{"formula": "strontium thioindate (SrIn₂S₄)", "sg": "Fddd, no. 70", "case": "S self-interstitial (Sᵢ)", "xc": "r2SCAN+rVV10 with HSE06 band edges", "unpaired-spin count for q = +2": 0.00, "unpaired-spin count for q = +1": 1, "unpaired-spin count for q = 0": 0.00, "unpaired-spin count for q = -2": 0.00}
{"formula": "MgRu₂Ta", "sg": "Fm-3m, no. 225", "xc": "DFT-r2SCAN", "first-neighbor distance r(Mg–Ru) [Å]": 2.69, "first-neighbor distance r(Ta–Ru) [Å]": 2.69}
{"formula": "chalcopyrite cadmium tin diphosphide", "case": "Cd vacancy (V_Cd)", "xc": "r2SCAN+rVV10 with HSE06 band edges", "remark": "further charges may be stable", "zero-phonon energy for electron capture at a centre of charge +1 [eV]": 0.67, "relaxation energy for electron capture in charge state +1 [eV]": 0.21, "mean phonon energy ħω for electron capture at q = +1 [meV]": 21, "lower limit of the Huang-Rhys parameter for electron capture at q = +1": 9.9, "classical barrier for nonradiative electron capture in the +1 charge state [eV]": 0.26, "peak emission energy Eem for electron capture at charge +1 (if radiative) [eV]": 0.46}
{"formula": "CrGa₄N₄V₇", "sg": "P-3m1, no. 164", "xc": "DFT-r2SCAN", "largest atomic magnetic moment [μB]": 2.31, "μ_0M_s [T]": 0.00, "unsigned degree of spin polarisation at EF [%]": 0.00, "magnetic energy difference ΔE = E_other − EFM (lowest-energy other order) [meV per magnetic atom]": -15}
{"formula": "alpha-zinc diphosphide", "case": "P-site C (C_P), 8b lattice site, (x, y, z) = (0.01, 0.02, 0.37), growth limit where this defect forms most easily", "xc": "r2SCAN with HSE06 band edges", "E_f(q = +1, EF = E_VBM) [eV]": 2.88, "E_f(q = 0, EF = E_VBM) [eV]": 2.52, "E_f(q = -1, EF = E_VBM) [eV]": 3.06}
{"formula": "O₇Sc₂Zr₂", "sg": "C2/m, no. 12", "case": "(111) surface, terminated by O over O and Sc, from the bulk band edges", "xc": "DFT-r2SCAN", "E_vac − E_CBM [eV]": 1.86}
{"formula": "Ag₅Mg", "sg": "R32, no. 155", "xc": "DFT-HSE06", "theoretical electronic band gap [eV]": 0.00}
{"formula": "Ti3Ta2C4", "sg": "C2/m", "xc": "DFT-r2SCAN", "absorptive part of the interband relative permittivity at 3 eV": 14, "absorptive part of the interband relative permittivity at 5 eV": 9.6}